ScNiP (F$\bar{4}$3m, No. 216) by r²SCAN with independent particles and r²SCAN's gap, at long wavelengths => long-wave birefringence by independent particles 0.000, long-wave refractive index by independent particles 3.93
zinc-blende Sn$_{0.5}$Si$_{0.5}$ by r²SCAN+rVV10 with independent particles and G0W0's gap, at long wavelengths => long-wave birefringence by independent particles 0.000, long-wave refractive index by independent particles 3.68
Zn$_2$NBr (Pna2$_1$, No. 33) by r²SCAN with independent particles and HSE06's gap, at long wavelengths => long-wave birefringence by independent particles 0.049, long-wave refractive index by independent particles 2.13